Simulation summary

1. Pm-3m ScAl3(100) deposited on Cc Cu2SiSe3(010): r2SCAN+rVV10 (remark: this method failed a lab check: work of separation) work of separation 1.44 J/m²
2. P-3m1 PtSe2(0001) deposited on P21/c La2SiO5(10-1): r2SCAN+rVV10 (remark: this method failed a lab check: work of separation) work of separation 0.386 J/m²
3. I4/mmm Dy2O2Te(103) deposited on I4/mmm Bi2O2Te(103): r2SCAN+rVV10 work of separation 1.67 J/m², shortest distance across 2.26 Å, interface dipole -0.23 eV
4. Im-3 IrP3(100) deposited on Pm-3m CsPbCl3(100): r2SCAN+rVV10 work of separation 0.324 J/m², shortest distance across 2.97 Å, interface dipole 0.175 eV
5. Ca(111) on TaN-ended Ta2N(10−11) (ε-Fe2N structure): r2SCAN+rVV10 work of separation 2.00 J/m², work of adhesion (at most twice the metal's surface energy) 1.12 J/m², contact angle 0 degrees, spacing 1.95 Å
6. Fm-3m LiCl(100) on P42/nmc ZrO2(001), fit 2: r2SCAN+rVV10 work of separation 0.264 J/m², shortest distance across 2.04 Å, interface dipole -0.175 eV
7. P6/mmm YSi2(10-11) deposited on P63mc AlN(10-10), fit 2: r2SCAN+rVV10 (remark: this method failed a lab check: work of separation) work of separation 1.64 J/m²
8. Fm-3m Cu(111) deposited on R-3m Ca2AsI(0001): r2SCAN+rVV10 (remark: this method failed a lab check: work of separation) work of separation 0.392 J/m²